Crystal, Space group, Functional, Remark, Result
rock salt cerium monotelluride, -, PBE, -, total magnetic moment per formula unit 0.00 μB
Fe6GaTl intermetallic, #123, LDA, another spin order may be lower, total magnetic moment 13.64 μB per formula unit